{"compound": "ordered Hf0.75Zr0.25N", "space_group": "C2/c", "method": "r2SCAN", "ρ_calc [g cm⁻³]": 12.18, "average nearest-neighbor distance [Å]": 2.239, "lattice constant a [Å]": 6.410, "cell length b [Å]": 12.82, "c [Å]": 5.540, "lattice angle β of the conventional cell [deg]": 125.2}
{"compound": "Ge2Ta13", "space_group": "Pnnm", "system": "no spin", "method": "r2SCAN", "ρ_calc [g cm⁻³]": 15.62, "atomization energy per atom [eV/atom]": 7.55, "Fermi-level density of states [per eV per atom]": 0.713}